## tetragonal Cu1 O1 P1 Th1 in P4/nmm, #129
r²SCAN results
theoretical density: 9.04 g/cm3
ΔE vs. competing phases: -47 meV atom⁻¹
DOS at the Fermi level: 0.03 per eV per atom

## Sc2Ge2S5 in P-3m1, sheet, 1 layer
rev-vdW-DF2 results
cleavage energy E_cl: 0.29 J/m²

## tetragonal Ca1 Ni2 P2 in I4/mmm, #139
PBE results
volume per atom: 14.4 Å^3/atom

## monoclinic As1 P1 Ta1 in P2/m, #10, 1/1 SL
r²SCAN results
remark: doubtful: it includes the strain energy of another functional's geometry
E_f: -0.61 eV atom⁻¹